At the HSE06 hybrid DFT level, AgVWO6 [P-31c] shows a calculated minimum direct band gap of 1.69 eV, a calculated Eg (with SOC) of 1.48 eV and a calculated direct band gap with SOC of 1.66 eV. At the r2SCAN+rVV10 level, NaGeVS3 [P2_1/m] shows a ΔE_hull of 36 meV atom⁻¹, a cohesion energy of 4.23 eV atom⁻¹ and a ρ_calc of 3.36 g/cm³. At the r2SCAN meta-GGA level, ScCoRhSn [F-43m] shows a largest local moment of 1.53 μ_B, a magnetisation μ0M of 0.00 T, an absolute spin polarisation at the Fermi level of 0.00 % and a magnetic energy difference ΔE = E_other − EFM (lowest-energy other order) of -37 meV per magnetic atom. At the HSE06 hybrid DFT level, Li2ReBr6 [C2/m] shows a calculated minimum direct band gap of 2.80 eV. At the SCAN0 level, CO [Pnma] (at 0.5 GPa) (remark: doubtful: the result may owe much to the strain of another method's geometry) shows a median optical transition energy E_med of 14.02 eV. According to r2SCAN with spin–orbit coupling, TaNiB2 [Pnma] (remark: The undoped crystal's own electrons and holes change the coefficient by 10 μV/K or more up to 10²¹ per cm³ at 300 K, up to 10²¹ at 600 K and up to 10²¹ at 900 K, and the second set's often at heavier doping and lower temperature too. Those values hang on the overlap, and on giving electrons and holes the same relaxation time. r2SCAN can close a real gap. HSE06 gives these bands no gap) has a Sa (undoped, 300 K) of -1 μV K⁻¹, a Sa (undoped, 600 K) of -2 μV K⁻¹, a Sa (undoped, 900 K) of -5 μV K⁻¹, a b-axis Seebeck coefficient αb (undoped, T = 300 K) of 1 μV K⁻¹, a b-axis Seebeck coefficient αb (undoped, T = 600 K) of 4 μV K⁻¹ and a b-axis Seebeck coefficient αb (undoped, T = 900 K) of 7 μV K⁻¹. At the r2SCAN meta-GGA level, TiPd2Cu [I4/mmm] (remark: doubtful) shows a free-carrier plasma energy in the c direction of 5.079 eV. According to HSE06 hybrid DFT, Pt5GaP [P4/mmm] (-1.5% [110] uniaxial strain) has an average volume per atom of 14.9 Å³ per atom. At the r2SCAN+rVV10 level, NaHgIF2 [P2_1/m] shows a mh* (∥ b) of 0.70 m0 and a m*h,∥c of 2.9 m0. At the DFT-LDA level, ordered Si0.5Sn0.5 [P-6m2] (-2% isotropic strain within the (0001) plane) shows a calculated band-gap energy of 0.00 eV. At the HSE06 hybrid DFT level, ScCoBC [Pmc2_1] shows a calculated band-gap energy of 0.00 eV. According to r2SCAN meta-GGA, Ca2RuIrO6 [C2/m] has an energy separation to the next valence band of the same spin of 0.25 eV. According to r2SCAN meta-GGA, plumbic oxide (PbO2) [Pnma] has an electronic DOS at the Fermi energy of 0.015 per eV per atom. According to r2SCAN meta-GGA, vanadium disilicide (VSi2) [Fddd] has a real part of the dielectric function at 633 nm of 14 and an optical dielectric constant (imaginary part, 633 nm) of 24. According to r2SCAN+rVV10 shifted to the HSE06 gap, K2Rh2NpSe6 [C2/m] has a calculated E_onset − Eg of 0.21 eV, a threshold energy for direct absorption of 10 per micrometer of 2.07 eV, a direct absorption coefficient at 589 nm of 12 per μm and an ideal solar conversion efficiency of a 0.5 micron thick PV cell without phonon-assisted absorption of 22.3 %. At the r2SCAN+U shifted to the HSE06 gap level, ferrous selenate (FeSeO4) [Cmcm] shows a calculated E_onset − Eg of 0.87 eV, a threshold energy for direct absorption of 10 per micrometer of 5.13 eV, a direct absorption coefficient at 589 nm of 0.00 per μm and an ideal solar conversion efficiency of a 0.5 micron thick PV cell without phonon-assisted absorption of 2.1 %. According to r2SCAN meta-GGA, Cu12ZnAl3 [P4/mmm] has an imaginary part of the interband dielectric function at 3 eV of 11 and an imaginary part of the interband dielectric function at 5 eV of 6.4. According to r2SCAN meta-GGA, BaRhAl9 [P6_3/mmc] has an unscreened Drude plasma frequency ħω_p of 3.78 eV, a lowest principal unscreened plasma frequency of 3.71 eV, a lowest plasmon frequency of 13.50 eV, a localised surface plasmon Q factor (−ε1/ε2) for 633 nm light of 0.22, a solar absorptance at zero transmittance of 34 % and a visible light transmittance of a 10 nm film of 15 %. According to r2SCAN meta-GGA, Zr2PtBe2 [P4/mbm] has an electric field gradient (EFG) Vzz at zirconium nuclei of -8.34 ×10²¹ V/m², a ηQ(Zr) of 0.45, a Zr NQCC (absolute value) of 35.5 MHz, a max. NQR freq. (Zr) of 10.3 MHz, an electric field gradient (EFG) Vzz at beryllium nuclei of 0.09 ×10²¹ V/m² and a ηQ(Be) of 0.61. At the PET-OMat-S (machine-learned potential) level, ZrTi3Co2Pb2 [Pm] shows a ΔHf of -0.09 eV atom⁻¹. According to r2SCAN+rVV10 shifted to the HSE06 gap, tetrafluorodiborane (B2F4) [P2_1/c] has a n (λ = 589 nm, E at 51° to c) of 1.40, an index of refraction along b at a wavelength of 589 nm of 1.40 and a refractive index at 589 nm in a direction 24° from the a axis of 1.45. According to r2SCAN+rVV10, C13H11Cl2NO2S [P-1] has a S NQCC (absolute value) of 7.08 MHz and a max. NQR freq. (S) of 3.56 MHz. According to PET-OMAD-S (machine-learned potential), LaAg2Al2 [I4/mmm] (pressure: 3 GPa) (remark: doubtful: it relaxed to a cell whose proportions differ from the given one's by over 8%) has a lowest zone-centre optic mode frequency (negative when imaginary) of 93.53 cm⁻¹. At the r2SCAN meta-GGA level, ThCo2As2 [P4/nmm] shows a thorium 6d occupation number per atom of 2.9, a thorium 5f occupation number per atom of 0.7, a mean energy of the filled thorium 5f states measured from the Fermi level of -1.78 eV, a cobalt 3d occupation number per atom of 7.9, a mean energy of the filled cobalt 3d states measured from the Fermi level of -1.84 eV and an arsenic 4s occupation number per atom of 1.5.